First-principles data

r2SCAN shifted to the HSE06 gap gives LaPuCd2As2O2 (space group P4mm) a long-wavelength refractive index of 3.00, an electronic part of the relative permittivity (ε_el) of 8.99, a n at 589 nm of 3.42, a birefringence in the long-wavelength limit of 0.025, a 589 nm birefringence of 0.032 and a direct absorption edge (α = 1 μm⁻¹) of 1.88 eV.
r2SCAN+rVV10 shifted to the HSE06 gap gives Li2ZnSiTe4 (space group I-4) a long-wavelength refractive index of 2.54, an electronic part of the relative permittivity (ε_el) of 6.44, a n at 589 nm of 2.77, a birefringence in the long-wavelength limit of 0.029, a 589 nm birefringence of 0.059 and a direct absorption edge (α = 1 μm⁻¹) of 2.88 eV.
r2SCAN+rVV10 shifted to the HSE06 gap predicts that C9H10N4S2 (space group P-1) has a long-wavelength refractive index of 1.82, an electronic part of the relative permittivity (ε_el) of 3.33, a n at 589 nm of 1.87, a birefringence in the long-wavelength limit of 0.191, a 589 nm birefringence of 0.207 and an Abbe number V_d of 24.
r2SCAN+rVV10 shifted to the HSE06 gap gives Ba2TmInSe5 (barium thulium indium selenide) (space group Cmc21) a long-wavelength refractive index of 2.47, an electronic part of the relative permittivity (ε_el) of 6.09, a n at 589 nm of 2.70, a birefringence in the long-wavelength limit of 0.064, a 589 nm birefringence of 0.061 and a direct absorption edge (α = 1 μm⁻¹) of 2.20 eV.
r2SCAN+rVV10 shifted to the HSE06 gap gives C12H10Cl2Cu2N2 (space group P21/c) a long-wavelength refractive index of 2.15, an electronic part of the relative permittivity (ε_el) of 4.63, a n at 589 nm of 2.56, a birefringence in the long-wavelength limit of 0.912, a 589 nm birefringence of 1.769 and a direct absorption edge (α = 1 μm⁻¹) of 1.87 eV.
r2SCAN shifted to the HSE06 gap predicts that K2Ir(NH3)Cl5 (space group Pnma) has a long-wavelength refractive index of 1.74, an electronic part of the relative permittivity (ε_el) of 3.04, a n at 589 nm of 1.77, a birefringence in the long-wavelength limit of 0.033, a 589 nm birefringence of 0.037 and an Abbe number V_d of 36.
r2SCAN+rVV10 shifted to the HSE06 gap gives Sr6As3N (space group P21/c) a long-wavelength refractive index of 2.71, an electronic part of the relative permittivity (ε_el) of 7.32, a n at 589 nm of 3.39, a birefringence in the long-wavelength limit of 0.075, a 589 nm birefringence of 0.423 and a direct absorption edge (α = 1 μm⁻¹) of 1.46 eV.
r2SCAN+rVV10 shifted to the HSE06 gap gives LiReO2F4 (space group P-421m) a long-wavelength refractive index of 1.81, an electronic part of the relative permittivity (ε_el) of 3.26, a n at 589 nm of 1.84, a birefringence in the long-wavelength limit of 0.021, a 589 nm birefringence of 0.025 and an Abbe number V_d of 30.